First-principles data

## strontium difluoride (space group P-62m, #189)
r2SCAN0 results
total magnetic moment: 0.00 μB per formula unit